{"formula": "monoclinic C₇H₇ClN₂O₃", "sg": "No. 15", "xc": "r2SCAN+rVV10", "mean Bader charge (C) [e]": 0.31, "mean Bader charge (H) [e]": 0.34, "mean Bader charge (O) [e]": -1.23, "mean Bader charge (N) [e]": -0.05, "mean Bader charge (Cl) [e]": -0.75}
{"formula": "orthorhombic RePr₂C₂", "sg": "No. 62", "xc": "DFT (r2SCAN)", "states at the Fermi level [per eV per atom]": 0.39}
{"formula": "(0001) trigonal ReAlMnO₇ surface", "sg": "No. 147", "xc": "r2SCAN+U+rVV10", "surface semilocal ionisation energy [eV]": 7.96, "surface semilocal electron affinity [eV]": 5.46}
{"formula": "tetragonal FeMnScGe₂", "sg": "No. 119", "xc": "DFT (r2SCAN)", "volume [Å³ per atom]": 15.7}
{"formula": "TiVP", "sg": "Pnma", "xc": "DFT (r2SCAN)", "phonon-limited resistivity at 300 K along the best direction [μΩ cm]": 30.33}
{"formula": "WMoTe2Se2", "sg": "P-6m2", "case": "Re on Mo's site", "xc": "DD-RSH-CAM", "remark": "further charges may be stable", "transition level above valence band (+1/0) [eV]": 1.01, "transition level below conduction band (+1/0) [eV]": 0.03}
{"formula": "hexagonal KAs₄O₆Cl", "sg": "No. 191", "case": "positive charge carriers (holes)", "xc": "r2SCAN+SOC", "Seebeck coefficient at 600 K (doping 1e+18 per cm³) [μV/K]": 762, "Seebeck coefficient at 600 K (doping 1e+19 per cm³) [μV/K]": 564, "Seebeck coefficient at 600 K (doping 1e+20 per cm³) [μV/K]": 365, "Seebeck coefficient at 600 K (doping 1e+21 per cm³) [μV/K]": 169}
{"formula": "Cs3BaCa2H9", "sg": "P-3m1", "xc": "hybrid DFT (HSE06)", "theoretical least direct gap [eV]": 3.76, "theoretical band gap with spin-orbit coupling [eV]": 3.75}
{"formula": "rhombohedral IrFe₈Zr₃", "sg": "No. 160", "xc": "DFT (r2SCAN)", "states at the Fermi level [per eV per atom]": 0.72}
{"formula": "monoclinic TiY₅As₆", "sg": "No. 12", "xc": "DFT (r2SCAN)", "states at the Fermi level [per eV per atom]": 0.25}
{"formula": "cubic CuTi₃", "sg": "No. 223", "xc": "r2SCAN, from the Fermi surface", "mean plasma frequency [eV]": 2.14}
{"formula": "tetragonal Cu₂AgAsS₄", "sg": "No. 121", "case": "at 300 K", "xc": "DFT (r2SCAN)", "frequency below which heat is carried in 100 nm grains (50%) [cm-1]": 44, "frequency below which heat is carried in 100 nm grains (90%) [cm-1]": 107}
{"formula": "trigonal Sc₃Te₂Se", "sg": "No. 164", "case": "-4.5% uniaxial strain along [0001]", "xc": "MACE-MPA-0 (machine-learned potential)", "lowest optical phonon at the zone centre (negative if imaginary) [cm⁻¹]": 85.62}
{"formula": "cubic ZnAuPtHf", "sg": "No. 216", "xc": "DFT (r2SCAN)", "shear modulus [GPa]": 15.8, "Young's modulus [GPa]": 46.1, "Poisson ratio": 0.46, "density [g/cm³]": 15.6, "hydrostatic bulk modulus [GPa]": 171, "universal anisotropy index": 0.91}
{"formula": "orthorhombic In₂Au₂Ag", "sg": "No. 59", "xc": "DFT (r2SCAN)", "colour CIELAB (L*)": 85, "colour CIELAB (a*)": 2, "colour CIELAB (b*)": 3, "colour CIELAB (C*)": 4}
{"formula": "trigonal PtZnF₆", "sg": "No. 163", "xc": "DFT (LDA)", "theoretical band gap [eV]": 1.98}
{"formula": "orthorhombic Bi₂TeO₆(110) grown on hexagonal BeO(101̄0)", "xc": "r2SCAN+rVV10 with HSE06 band edges", "valence offset (film less substrate) [eV]": 0.962, "conduction offset (film less substrate) [eV]": -5.67}
{"formula": "tetragonal ordered TaW₀.₅Mo₀.₅", "sg": "No. 99", "xc": "DFT-PBEsol", "lowest optical phonon at the zone centre (negative if imaginary) [cm⁻¹]": 121.6}
{"formula": "La4Cu3O4Se4", "sg": "I-42m", "xc": "DFT (r2SCAN)", "plasma frequency [eV]": 1.56, "rms Fermi velocity [×10⁵ m/s]": 2.27, "resistivity times mean free path [×10⁻¹⁶ Ω m²]": 47.1, "lowest plasma frequency [eV]": 0.83, "highest plasma frequency [eV]": 1.82, "resistivity times mean free path along best axis [×10⁻¹⁶ Ω m²]": 34.4}
{"formula": "tetragonal InLi₂I₃", "sg": "No. 115", "case": "at 4 GPa", "xc": "DFT (r2SCAN)", "lowest optical phonon at the zone centre (negative if imaginary) [cm⁻¹]": 22.07, "mean electronic relative permittivity": 4.773, "long-wavelength refractive index (mean over directions)": 2.185, "birefringence (extraordinary less ordinary index)": -0.134}
{"formula": "orthorhombic PdK₂P₂S₆", "sg": "No. 62", "xc": "r2SCAN+rVV10", "formation energy [eV per atom]": -0.81}
{"formula": "Cs6SnCl8", "sg": "R-3", "xc": "r2SCAN+rVV10", "energy above hull [meV/atom]": 39, "cohesive energy [eV/atom]": 3.34, "density [g/cm³]": 3.54, "formation energy with spin-orbit coupling [eV/atom]": -2.094}
{"formula": "hexagonal SnCuGd₃S₇", "sg": "No. 173", "xc": "BEEF-vdW", "largest spin moment on one atom [μB]": 6.740}
{"formula": "NdInOSe2", "sg": "P4/nmm", "case": "at 1.5 GPa", "xc": "DFT-PBEsol", "net magnetic moment [μB per atom]": 0.58}
{"formula": "a-(ZrO₂)₀.₅₉₉(La₂O₃)₀.₁₃(HfO₂)₀.₁₃₆(TiO₂)₀.₁₃₆", "xc": "r2SCAN+rVV10", "remark": "a learned potential made the glass", "Cahill-Pohl minimum thermal conductivity at 300 K [W/(m K)]": 0.94, "Cahill-Pohl minimum thermal conductivity at high temperature [W/(m K)]": 1.1, "longitudinal speed of sound [km/s]": 5.34, "transverse speed of sound [km/s]": 2.71}
{"formula": "ThCN", "sg": "C2/m", "xc": "DFT (r2SCAN)", "field gradient Vzz (N) [×10²¹ V/m²]": -0.23, "field gradient's asymmetry (N)": 0.26, "quadrupole coupling size (N) [MHz]": 0.114, "highest NQR line (N) [MHz]": 0.093}
{"formula": "orthorhombic AlBa₃F₉", "sg": "No. 62", "xc": "hybrid DFT (HSE06)", "electronic permittivity": 2.23, "refractive index": 1.49, "birefringence": 0.013, "reflectance below the gap": 0.039, "electronic polarisability [Å³ per formula unit]": 14.3}
{"formula": "trigonal vanadium oxydifluoride", "sg": "No. 144", "xc": "r2SCAN+U", "energy above hull [meV/atom]": 18, "density [g/cm³]": 3.49, "experiment": "VOF2 (phase not stated): density = 3.396 g/cm³ (293 K, pycnometry)"}
{"formula": "orthorhombic Al₃Ga₂As₃Sb₂", "sg": "No. 44", "xc": "DFT (LDA)", "theoretical band gap [eV]": 0.64}
{"formula": "monoclinic Cd₂IrSr₂", "sg": "No. 12", "xc": "DFT-PBEsol", "formation energy [eV per atom]": -0.22}
{"formula": "(110) tetragonal Nb₃P surface", "sg": "No. 82", "xc": "DFT (r2SCAN)", "surface energy [J/m²]": 2.07}
{"formula": "orthorhombic InCoSr₂O₅", "sg": "No. 36", "xc": "r2SCAN+U", "shear modulus [GPa]": 53.3, "Young's modulus [GPa]": 133, "Poisson ratio": 0.25, "density [g/cm³]": 5.83, "hydrostatic bulk modulus [GPa]": 87.4, "universal anisotropy index": 0.48}